Formula & Space group & System & lab value & Method & Remark & Result \\
\hline
AgCNi3 & Pm-3m & - & - & LDA & - & magnetic moment 0.00 μ_B/atom \\
rhombohedral aluminum carbide & - & biaxially strained by +1% in the (0001) plane & - & PBEsol & - & isotropic shear modulus μ (Hill approximation) 111.0 GPa; VRH-averaged elastic modulus E 268.8 GPa; C11 307.0 GPa; C12 105.7 GPa; C13 50.87 GPa \\
F6InNb & R-3 & - & - & r2SCAN+rVV10 & - & volume 17.5 Å3/atom \\
Cd2NaPd & Cmcm & - & - & r²SCAN & - & magnetic moment 0.00 μ_B/atom \\
Co5HPd4 & I4/mmm & double counting: fixed, kelvin: 600 & - & PBEsol+DMFT at 600 K with a fixed double counting, paramagnetic & - & DMFT bandgap E_g in the PM phase 0.0 eV; m*/m_band (DMFT) 4.4; coefficient of the T-linear electronic heat capacity per formula unit in DMFT 311.1 mJ/(mol K²); max. long-lived local moment m_z (DMFT, PM phase) 1.7 Bohr magnetons; largest DMFT instantaneous on-site magnetic moment (z component) 1.88 Bohr magnetons \\
AgAlS2 (silver aluminum sulfide) & P3m1 & under uniaxial strain of -0.75% in the [0001] direction & unstrained AgAlS2 (chalcopyrite, I-42d): band gap = 3.13 eV & PBEsol & - & calculated E_g 1.77 eV \\
InRh2Zn & Fm-3m & - & - & r²SCAN & - & D_calc 10.75 g cm⁻³; energy relative to competing phases -10 meV/atom; cohesive energy of the solid 4.20 eV/atom; total DOS at the Fermi energy 0.32 per eV per atom \\
corundum-type indium oxide & R-3c & +4.5% [1-100]/[0001] shear strain & - & r2SCAN+D3(BJ) & - & static ε_r 12.0 \\
Ag2MgO4 & P2/m & - & - & r2SCAN+rVV10 & - & D_calc 5.12 g cm⁻³; cohesive energy of the solid 3.57 eV/atom \\
ZnAl2Se4 (zinc aluminum selenide) & I-4 & - & - & PET-OMAD-S (machine-learned potential) & - & C44 37.37 GPa; Poisson's ratio (Hill) 0.234; longitudinal acoustic velocity (polycrystalline average) 4.187 km s⁻¹; polycrystalline shear wave velocity 2.469 km s⁻¹; θ_D from elastic constants 284.2 K \\
CN2NaW2 & P6_3/mmc & - & - & PBE & - & D_calc 10.89 g cm⁻³; energy relative to competing phases 27 meV/atom; cohesive energy of the solid 6.37 eV/atom; total DOS at the Fermi energy 0.42 per eV per atom \\
RuOsSi2 & Fm-3m & element: Ru & - & PBEsol, harmonic & - & DFT-PBEsol per-axis ⟨u²⟩^(1/2) of Ru at T = 298 K 0.052 Å \\
Al3BN2P2 & P-4m2 & - & - & LDA & doubtful: the gap is so narrow that the bands may be inverted & hole effective mass (harmonic mean over directions) 0.415 mₑ \\
TbNi2As2 & P4/nmm & - & - & a learned potential, quasi-harmonic to first order, on a structure that the potential relaxed and DFT didn't & - & α_L (directional avg., 300 K, ML potential) 13.0 ×10⁻⁶ K⁻¹; Grüneisen γ (300 K, ML potential) 2.12; (∂P/∂T)_V at room temperature from a machine-learned interatomic potential 5.24 MPa/K; α_a(300 K) from a machine-learned interatomic potential 18.1 ×10⁻⁶ K⁻¹; linear thermal expansivity parallel to b at room temperature (machine-learned force field) 18.1 ×10⁻⁶ K⁻¹; α_c (300 K, MLIP) 2.8 ×10⁻⁶ K⁻¹ \\
AgCaFTe & P4/nmm & - & - & LDA & - & volume 19.2 Å3/atom \\
Co2NpPa & P222_1 & - & - & r²SCAN & - & Fermi speed 0.97 10⁵ m/s \\